DFT results

1. UPdSb [P63/mmc]: r2SCAN meta-GGA ⟨q_Bader⟩(U) 1.54 e, ⟨q_Bader⟩(Pd) -0.82 e, ⟨q_Bader⟩(Sb) -0.72 e